First-principles data

Crystal & Space group & Method & Result \\
\hline
N2SeS2O2 & C2/c & rVV10 & unit cell volume 492.3 Å³; number of atoms in the cell 28 \\
NiAs-type TiSe & P63/mmc & r2SCAN meta-GGA & unit cell volume (Z = 2) 72.24 Å³; volume per atom 18.06 Å³ \\
CrB-type strontium monosilicide & - & DFT (PBE) & unit cell volume (Z = 4) 221.8 Å³ \\
BPSe4 & I-4 & BLYP & unit cell volume (12 atoms) 317.0 Å³ \\